First-principles data

Ag3Sc2SnSe6 (C2/m) by r2SCAN -> E_hull 47 meV atom⁻¹, cohesive energy 3.85 eV atom⁻¹, density of states at the Fermi level 0.18 per eV per atom, unrenormalized Sommerfeld coefficient γ_0 5.2 mJ/(mol K²), density ρ 6.19 g/cm³, ΔE_f with SOC -0.920 eV atom⁻¹